Simulation summary

r2SCAN meta-GGA run on NaBiCdO₄ in Imma finished: conduction-band density-of-states effective mass = 0.41 mₑ, 300 K effective density of conduction-band states NC = 6.5e+18 cm⁻³, energy separation between the two lowest conduction bands = 1.73 eV, hole effective mass = 3.1 mₑ, density of states effective mass of holes = 7.4 mₑ, hole effective density of states (Nv) at 300 K = 5.1e+20 cm⁻³
r2SCAN+U+rVV10 run on Ca₂PbVCl₈ in P2/m finished: conduction-band density-of-states effective mass = 3.8 mₑ, 300 K effective density of conduction-band states NC = 1.8e+20 cm⁻³, splitting between the lowest CB and the next like-spin CB = 0.00 eV, density of states effective mass of holes = 20 mₑ, hole effective density of states (Nv) at 300 K = 2.2e+21 cm⁻³, E(VB) − E(VB−1) in the spin channel of the valence-band maximum = 0.01 eV
r2SCAN+rVV10 run on Cs2LiLaI6 in P-3m1 finished: conduction-band density-of-states effective mass = 1.5 mₑ, 300 K effective density of conduction-band states NC = 4.4e+19 cm⁻³, energy separation between the two lowest conduction bands = 0.04 eV, hole effective mass = 1.2 mₑ, density of states effective mass of holes = 1.2 mₑ, hole effective density of states (Nv) at 300 K = 3.1e+19 cm⁻³
r2SCAN meta-GGA run on TaNb2O7F in Cmmm finished: conduction-band density-of-states effective mass = 2.4 mₑ, 300 K effective density of conduction-band states NC = 9.5e+19 cm⁻³, energy separation between the two lowest conduction bands = 0.18 eV, hole effective mass = 2.3 mₑ, density of states effective mass of holes = 4.8 mₑ, hole effective density of states (Nv) at 300 K = 2.7e+20 cm⁻³
r2SCAN+rVV10 run on Te4O9 in R-3 finished: conduction-band density-of-states effective mass = 1.2 mₑ, 300 K effective density of conduction-band states NC = 3.2e+19 cm⁻³, energy separation between the two lowest conduction bands = 0.62 eV, hole effective mass = 2.5 mₑ, density of states effective mass of holes = 6.3 mₑ, hole effective density of states (Nv) at 300 K = 4e+20 cm⁻³
r2SCAN+rVV10 run on CsTlOsO₄ in I4̄ finished: conduction-band density-of-states effective mass = 4.7 mₑ, 300 K effective density of conduction-band states NC = 2.5e+20 cm⁻³, energy separation between the two lowest conduction bands = 0.44 eV, hole effective mass = 26 mₑ, density of states effective mass of holes = 18 mₑ, hole effective density of states (Nv) at 300 K = 2e+21 cm⁻³
r2SCAN meta-GGA run on Sr2PdPuO6 in R-3 finished: conduction-band density-of-states effective mass = 2.7 mₑ, 300 K effective density of conduction-band states NC = 1.1e+20 cm⁻³, splitting between the lowest CB and the next like-spin CB = 0.00 eV, energy offset to the CBM of the other spin channel = 0.38 eV, hole effective mass = 0.69 mₑ, density of states effective mass of holes = 0.97 mₑ
r2SCAN+rVV10 run on TlAsBr₄ in C2/c finished: conduction-band density-of-states effective mass = 1.4 mₑ, 300 K effective density of conduction-band states NC = 4e+19 cm⁻³, energy separation between the two lowest conduction bands = 0.07 eV, hole effective mass = 0.61 mₑ, density of states effective mass of holes = 1.6 mₑ, hole effective density of states (Nv) at 300 K = 5.2e+19 cm⁻³